Cs2LiTlCl6 in Fm-3m; r²SCAN+rVV10; vibrational free energy (50 K): 21 meV/atom; vibrational free energy (100 K): 14 meV/atom; vibrational free energy (200 K): -13 meV/atom; vibrational free energy (298 K): -52 meV/atom; vibrational free energy (600 K): -216 meV/atom; vibrational free energy (1000 K): -493 meV/atom
orthorhombic Co2Si; r2SCAN; vibrational free energy (50 K): 48 meV/atom; vibrational free energy (100 K): 47 meV/atom; vibrational free energy (200 K): 36 meV/atom; vibrational free energy (298 K): 17 meV/atom; vibrational free energy (600 K): -83 meV/atom; vibrational free energy (1000 K): -273 meV/atom